DFT results

orthorhombic Li2 O4 Te1 in Cmcm, no. 63 by GGA-PBEsol -> unit cell volume 331.9 Å³, number of formula units Z 4, volume per atom 11.85 Å³
rhombohedral Au15 In2 Y2 in R$\bar{3}$m, no. 166 by r²SCAN -> unit cell volume (hexagonal axes) 1138 Å³, number of atoms in the cell 57
tetragonal Bi1 In2 Ni4 Sb1 Ti4 in I$\bar{4}$, no. 82 by DFT-LDA -> unit cell volume (Z = 2) 400.0 Å³
monoclinic AlGaO3 in C2/m by GGA-PBE -> unit cell volume (20 atoms) 209.2 Å³
monoclinic Ca1 O6 P2 in C2/c, no. 15 by r²SCAN -> unit cell volume (72 atoms) 1034 Å³
orthorhombic B4 W1 Y1 in Cmmm, no. 65 by r²SCAN -> unit cell volume (Z = 4) 254.6 Å³
orthorhombic Hg1 Pb3 S3 Te1 in Pmm2, no. 25 by GGA-PBEsol -> unit cell volume 216.8 Å³, number of atoms in the cell 8
rhombohedral C2 Hf1 N5 Ti6 in R3m, no. 160 by GGA-PBEsol -> unit cell volume (hexagonal axes) 411.1 Å³, number of atoms in the cell 42
CsSrCl3 in P4/mbm by DFT-LDA -> unit cell volume 323.7 Å³, number of formula units Z 2
monoclinic Cd3 Hg3 S3 Se2 Te1 in Cm, no. 8 by r²SCAN+rVV10 -> unit cell volume (Z = 2) 668.9 Å³
alpha-quartz SiO$_{2}$ in P3$_{2}$21, no. 154 by Vashishta (force field) -> unit cell volume 113.2 Å³, number of atoms in the cell 9
triclinic Br1 F5 in P$\bar{1}$, no. 2 by r²SCAN+rVV10 -> unit cell volume (Z = 4) 333.1 Å³, volume per atom 13.88 Å³
Heusler VRu$_{2}$Ga by rSCAN -> unit cell volume (Z = 4) 213.6 Å³
tetragonal C2 N2 Nb1 Ti3 in I4/mmm, no. 139 by r²SCAN+D3(BJ) -> unit cell volume (16 atoms) 159.9 Å³
K2Si4O9 in P63/m by RPBE -> unit cell volume (30 atoms) 389.1 Å³
orthorhombic As3 Ga1 In2 in C222$_{1}$, no. 20 by GGA-PBEsol -> unit cell volume (24 atoms) 630.7 Å³, volume per atom 26.28 Å³
tetragonal Hf4 Mn5 Zr1 in P4/mmm, no. 123 by r²SCAN -> unit cell volume 180.5 Å³, number of formula units Z 1
monoclinic Li2 Pt3 in C2/m, no. 12 by PET-OMat-S (machine-learned potential) -> unit cell volume (Z = 2) 142.8 Å³
cubic B1 Pd6 Pr2 in Fm$\bar{3}$m, no. 225 by r²SCAN+rVV10 -> unit cell volume 610.9 Å³, number of formula units Z 4
Cs2PbSb2 in Ibam by GGA-PBEsol -> unit cell volume (20 atoms) 944.3 Å³, volume per atom 47.21 Å³
rhombohedral Ca2 In3 Sn3 in R$\bar{3}$m, no. 166 by r²SCAN -> unit cell volume (hexagonal axes, 24 atoms) 631.7 Å³
Ru3OsGeSi3 in P21 by r²SCAN -> unit cell volume 215.0 Å³, number of formula units Z 2, volume per atom 13.44 Å³
triclinic Ca4 O11 Ti4 in P1, no. 1 by r²SCAN+U -> unit cell volume (19 atoms) 226.3 Å³
monoclinic Br6 Pa1 Pd1 in C2/m, no. 12 by r²SCAN+rVV10 -> unit cell volume (Z = 2) 496.0 Å³, volume per atom 31.00 Å³
monoclinic Si2 Te5 in C2/m, no. 12 by GGA-PBEsol (remark: doubtful: it relaxed to a cell whose proportions differ from the given one's by over 8%) -> unit cell volume 415.6 Å³, number of formula units Z 2
orthorhombic Br1 In1 S1 in Pbca, no. 61 by HSE -> unit cell volume (Z = 8) 858.2 Å³
YSAG (Y$_{3}$Sc$_{2}$Al$_{3}$O$_{12}$) by r²SCAN0 -> unit cell volume (160 atoms) 1850 Å³
orthorhombic B1 N1 in Fmm2, no. 42 by DFT-LDA -> unit cell volume (8 atoms) 70.12 Å³
tetragonal Cu1 Sr1 Zn1 in P4/nmm, no. 129 by PET-MAD-S 1.6 (machine-learned potential) -> unit cell volume 141.0 Å³, number of atoms in the cell 6
trigonal Al1 Ga3 In4 N8 in P3m1, no. 156 by PET-OMat-S (machine-learned potential) -> unit cell volume 219.8 Å³, number of atoms in the cell 16, volume per atom 13.74 Å³
orthorhombic Cd1 La1 in Pmma, no. 51 by r²SCAN -> unit cell volume (Z = 2) 119.9 Å³
tetragonal Ga1 Pt1 Zr4 in I422, no. 97 by r²SCAN -> unit cell volume (Z = 2) 243.2 Å³, volume per atom 20.27 Å³